{"compound": "Ba3In2O4S2", "space_group": "I4/mmm", "method": "r2SCAN", "volume of the unit cell (22 atoms) [Å³]": 442.8, "volume per atom [Å³]": 20.13}
{"compound": "Ti2WPt3", "space_group": "P3m1", "method": "EAM (force field)", "volume of the unit cell (6 atoms) [Å³]": 97.09}
{"compound": "Hf6RuRh", "space_group": "I4/mmm", "method": "MS-PBEl", "volume of the unit cell (16 atoms) [Å³]": 306.9}
{"compound": "KSr6", "space_group": "R-3", "method": "r2SCAN", "volume of the unit cell (hexagonal axes) [Å³]": 1223, "number of formula units Z": 3}
{"compound": "Sr2CaIn4O9", "space_group": "R32", "method": "N12", "volume of the unit cell (hexagonal axes, 48 atoms) [Å³]": 683.7, "volume per atom [Å³]": 14.24}
{"compound": "chalcopyrite LiAlTe2", "method": "r²SCAN+rVV10", "volume of the unit cell [Å³]": 474.6, "number of atoms in the cell": 16, "volume per atom [Å³]": 29.66}
{"compound": "AgAu2", "space_group": "Cmcm", "method": "PET-MAD-S 1.6 (machine-learned potential)", "volume of the unit cell (Z = 4) [Å³]": 212.1, "volume per atom [Å³]": 17.68}
{"compound": "Zr4Re5Tc3", "space_group": "P-6m2", "method": "r2SCAN", "volume of the unit cell [Å³]": 206.9, "number of formula units Z": 1}
{"compound": "Cd5Be3Se6Te2", "space_group": "R3m", "method": "PET-MAD-S 1.6 (machine-learned potential)", "volume of the unit cell (hexagonal axes) [Å³]": 1237, "number of atoms in the cell": 48}
{"compound": "Rb2La2US6", "space_group": "C2/m", "method": "r²SCAN+rVV10", "volume of the unit cell [Å³]": 706.0, "number of atoms in the cell": 22}
{"compound": "La2InTe", "space_group": "R-3m", "method": "r2SCAN", "volume of the unit cell (hexagonal axes, 12 atoms) [Å³]": 420.9, "volume per atom [Å³]": 35.07}
{"compound": "W2TiMoSe8", "space_group": "P3m1", "method": "rev-vdW-DF2", "volume of the unit cell (Z = 1) [Å³]": 250.9, "volume per atom [Å³]": 20.91}